Calculated properties

At the r²SCAN level, V_{S}⁰ in lanthanum copper sulfide La₃CuS₅ [Pnma] shows a M_tot(with vacancy) − M_tot(pristine) of 0.00 μ_B.

According to r²SCAN, V_{O}⁰ in BaBeSiO₄ [Cm] has a M_tot(with vacancy) − M_tot(pristine) of 0.00 μ_B.